{"compound": "ZnGeO3 (0001) with a TiSi2 (010) [Fddd] overlayer", "method": "r2SCAN+rVV10 with HSE06 band edges", "remark": "this method failed a lab check: a barrier's change between two metals on one substrate", "electron barrier [eV]": 0.17, "hole barrier [eV]": 4.29}
{"compound": "Au2Bi on top of AlP (001)", "method": "r2SCAN with HSE06 band edges", "remark": "this method failed its lab check", "electron barrier [eV]": 0.95, "hole barrier [eV]": 1.31}